{"compound": "Fe4Ga4SiGe", "space_group": "C2/m", "method": "HSE06", "remark": "not the ground state", "unit cell volume (20 atoms) [Å³]": 304.5, "volume per atom [Å³]": 15.23}